DFT results

LaMg8Pd4 (No. 139); r²SCAN; nearest-neighbour bond length d(Mg–Pd) 2.77 Å; nearest-neighbour bond length d(La–Mg) 3.21 Å
Sc5In2Si (I4/mcm); r²SCAN; shortest Sc–Sc bond length 2.74 Å; shortest Si–Si bond length 2.74 Å; nearest-neighbour bond length d(Sc–Si) 2.86 Å; nearest-neighbour bond length d(Sc–In) 2.95 Å
Ti5Pd4Pt (P4/mmm); r²SCAN; nearest-neighbour bond length d(Ti–Pd) 2.77 Å; nearest-neighbour bond length d(Ti–Pt) 2.77 Å
YFe3(BO3)4 (No. 152); r2SCAN+U; nearest-neighbour bond length d(B–O) 1.36 Å; nearest-neighbour bond length d(Fe–O) 1.97 Å; nearest-neighbour bond length d(Y–O) 2.32 Å
K4Tb3ErSe8 (No. 166); r2SCAN+rVV10; nearest-neighbour bond length d(Er–Se) 2.86 Å; nearest-neighbour bond length d(Tb–Se) 2.88 Å; nearest-neighbour bond length d(K–Se) 3.26 Å
Ba6N3H2I (P-3m1); r2SCAN+rVV10; nearest-neighbour bond length d(Ba–N) 2.76 Å; nearest-neighbour bond length d(Ba–H) 3.01 Å; nearest-neighbour bond length d(Ba–I) 3.61 Å
Rb3AsO4 (No. 62); r²SCAN; nearest-neighbour bond length d(As–O) 1.70 Å; nearest-neighbour bond length d(Rb–O) 2.70 Å
SbP4O12 (No. 15); r²SCAN; nearest-neighbour bond length d(P–O) 1.48 Å; nearest-neighbour bond length d(Sb–O) 2.15 Å